{"compound": "Zr3NiN", "space_group": "Cmcm", "method": "r2SCAN", "resistivity temperature coefficient α at room temperature [% per K]": 0.38, "ρ(77 K) [uOhm cm]": 4.5, "resistivity of a 8 nm nanowire along the most favorable of the three axes at room temperature [uOhm cm]": 41, "current-weighted electron mean free path at room temperature [nm]": 5.8, "transport relaxation time τtr (Drude model, 300 K) [fs]": 13, "κel at room temperature from the Wiedemann–Franz relation [W m⁻¹ K⁻¹]": 22}
{"compound": "intermetallic TiW3", "space_group": "#225", "method": "PBEsol + spin-orbit coupling", "resistivity temperature coefficient α at room temperature [% per K]": 0.38, "ρ(77 K) [uOhm cm]": 0.94, "resistivity of a 8 nm nanowire along the most favorable of the three axes at room temperature [uOhm cm]": 16, "current-weighted electron mean free path at room temperature [nm]": 9.6, "transport relaxation time τtr (Drude model, 300 K) [fs]": 12, "κel at room temperature from the Wiedemann–Franz relation [W m⁻¹ K⁻¹]": 98}
{"compound": "intermetallic BaIr2In9", "space_group": "#191", "method": "r2SCAN", "resistivity temperature coefficient α at room temperature [% per K]": 0.34, "ρ(77 K) [uOhm cm]": 7.3, "resistivity of a 8 nm nanowire along the most favorable of the three axes at room temperature [uOhm cm]": 55, "current-weighted electron mean free path at room temperature [nm]": 14, "transport relaxation time τtr (Drude model, 300 K) [fs]": 18, "κel at room temperature from the Wiedemann–Franz relation [W m⁻¹ K⁻¹]": 22}
{"compound": "Zr2NiAs (zirconium nickel arsenide)", "space_group": "#11", "method": "r2SCAN", "resistivity temperature coefficient α at room temperature [% per K]": 0.36, "ρ(77 K) [uOhm cm]": 7.4, "resistivity of a 8 nm nanowire along the most favorable of the three axes at room temperature [uOhm cm]": 35, "current-weighted electron mean free path at room temperature [nm]": 4.2, "transport relaxation time τtr (Drude model, 300 K) [fs]": 11, "κel at room temperature from the Wiedemann–Franz relation [W m⁻¹ K⁻¹]": 15}